First-principles data

Formula; Symmetry; Theory; Remark; Net magnetic moment [μB/formula unit]
AlFeGe; I4mm; r²SCAN; -; 0.00
Cu₂F₈GdNa; I422; r2SCAN+U; -; 5.00
B₄GaGeMn₁₀; I422; r²SCAN; another spin order may be lower; 20.89
Ga₅MnSc₆; Immm; r²SCAN; -; 2.32
BiCo₂Y₆; Immm; r2SCAN+rVV10; -; 0.71
Bi₂Ga₂KRh₄; P4/mmm; r²SCAN; -; 0.00
cubic CdO₆Pb₂W; -; r²SCAN; -; 0.00
ZnP3Br2; I-42d; r²SCAN; -; 0.00
AlNi₃Y₄; Pmm2; r²SCAN; -; 0.00
CrO₇Si₂; C2; r²SCAN; -; 0.00
CuNaNb₂S₄; R-3m; r²SCAN; -; 0.00
Ba₂Cu₂O₁₀PtSrY₂; C2/m; r2SCAN+U; -; 0.00
HfMo8Al; C2/m; r²SCAN; -; 0.00
FeS₆Ta₂; C2/m; r2SCAN+rVV10; -; 0.00
Co2Al2S5; I-4; r2SCAN+rVV10; -; 0.00
B₆GdNbRe; Pmma; r²SCAN; -; 0.00
MnO₆Pb₂U; C2/m; r2SCAN+U; -; 5.0
BaFe₂O₆Ti; R3; r²SCAN; -; 0.00
IrZn2; Cmcm; GGA-PBEsol; -; 0.00
antiperovskite CFe₃Ga; -; GGA-PBEsol; other calculations of this phase find no net moment; 3.15
Al₂Ba₆Ga₁₀O₂₅; P1; r²SCAN; -; 0.00
B₂Mg; I4₁/amd; r²SCAN; -; 0.00
F₆SnZn; R-3; r²SCAN; -; 0.00
Tl3TaTe4; I-43m; r²SCAN; -; 0.00
SrIrTeO6; P-31c; r²SCAN; -; 0.00
Co₅Mo; Cmmm; SOGGA; another spin order may be lower; 4.28
Cu3GeO4; P2/m; r2SCANh; the magnetic order is undecided; 0.00
Ca₃MnNiO₆; R-3c; r²SCAN; -; 0.00
AuPtRuV; Pmmm; GGA-PBEsol; -; 0.46
TaMo2ReS8; P3m1; r²SCAN; another spin order may be lower; 0.67
Ba₂FeO₆Ta; Fm-3m; TASK; not the ground state; 5.0
TlBaSrCa2Cu3O9; Pm; r²SCAN; -; 0.00